According to MS-PBEl, Nb2Pt (I4/mcm) has a cell volume of 209.9 Å³ and a number of formula units Z of 4.
According to PBEsol, rock salt KF has a volume of the conventional unit cell of 149.7 Å³ and a number of formula units Z of 4.
At the r²SCAN level, HgZnSe₂ (No. 26) shows a volume of the conventional unit cell of 207.3 Å³ and a number of formula units Z of 2.
According to PBEsol, SrLaCuO₄ (No. 63) has a unit cell volume (28 atoms) of 360.7 Å³.